Q: What does PBE+U give for Mn2CuAgO4 (P6_3/mmc)?
A: The volume of the unit cell (Z = 2) is 202.9 Å³ and the volume per atom is 12.68 Å³.

Q: What does OFR2 give for AuCuSb (F-43m)?
A: The unit cell volume is 241.1 Å³ and the number of formula units Z is 4.

Q: What does PET-MAD-S 1.6 (machine-learned potential) give for bismuth arsenide (P6_3mc)?
A: The cell volume is 135.1 Å³ and the number of atoms in the cell is 4.

Task: estimate the PBEsol result for VTiO4 (P2_1/m).
Answer: volume of the unit cell 190.7 Å³, number of formula units Z 2 and volume per atom 15.89 Å³

Task: estimate the PBEsol result for Mg2Ge3O8 (C2/m).
Answer: volume of the unit cell (Z = 2) 271.5 Å³ and volume per atom 10.44 Å³

Q: What does PET-OMat-S (machine-learned potential) give for Sc4CSb2 (I4/mmm)?
A: The conventional cell volume (Z = 2) is 295.5 Å³.

Q: What does MACE-MPA-0 (machine-learned potential) give for ZnTi2N MAX phase?
A: The conventional cell volume (Z = 2) is 107.4 Å³.

Task: estimate the HSE06+D3 result for CdHgTeSe (R3m).
Answer: unit-cell volume (hexagonal axes, 12 atoms) 367.2 Å³

Task: estimate the SevenNet-0 (machine-learned potential) result for Zn2Sn3O8 (P63mc).
Answer: volume of the unit cell 329.5 Å³ and number of formula units Z 2

Task: estimate the r²SCAN result for CsC2O2 (C2/m).
Answer: volume of the conventional unit cell 377.0 Å³, number of atoms in the cell 20 and volume per atom 18.85 Å³

Q: What does PBE give for zinc-blende magnesium selenide?
A: The cell volume V is 215.4 Å³ and the number of formula units Z is 4.

Q: What does LDA give for LaLuNb2O8 (C2)?
A: The unit cell volume is 293.8 Å³, the number of formula units Z is 2 and the volume per atom is 12.24 Å³.

Task: estimate the r2SCAN0 result for chromium(III) sulfate (R-3).
Answer: volume of the conventional unit cell (hexagonal axes, Z = 6) 1255 Å³ and volume per atom 12.30 Å³

Q: What does HSE06+D3 give for AlBrI2 (P-1)?
A: The unit cell volume is 343.4 Å³ and the number of atoms in the cell is 8.

Q: What does PBEsol give for B2NP (R3m)?
A: The cell volume (hexagonal axes, Z = 3) is 104.5 Å³ and the volume per atom is 8.710 Å³.

Q: What does PBEsol give for Ni2PdPtSi2 (P4mm)?
A: The unit cell volume is 74.81 Å³ and the number of atoms in the cell is 6.